Calculated properties

formula	space group	method	valence-band spin splitting Δv [meV]	valence-band spin-splitting strength αv [eV Å]	SOC-induced conduction-band spin splitting [meV]	spin-splitting strength α in the conduction band [eV Å]
triclinic Ag14Mg2Te9	No. 2	r2SCAN + SOC	0.00	0.00	0.00	0.00